Task: estimate the r²SCAN+U result for tetragonal Mg6NiMnO8 (space group #123) (calculated at 600 K).
Answer: median free path ℓ of the phonons that carry heat 64 nm, κ-weighted median phonon speed 5.1 km s⁻¹ and median lifetime of heat-carrying phonons 14 ps